{"formula": "CaYAl", "sg": "No. 194", "xc": "r2SCAN meta-GGA", "remark": "metallic, and in good metals electrons carry most of the heat", "bulk over shear modulus": 1.30, "longitudinal sound speed [km/s]": 5.38, "transverse sound speed [km/s]": 3.32, "mean sound speed [km/s]": 3.66, "Debye temperature [K]": 361, "minimum lattice thermal conductivity [W/(m K)]": 0.73}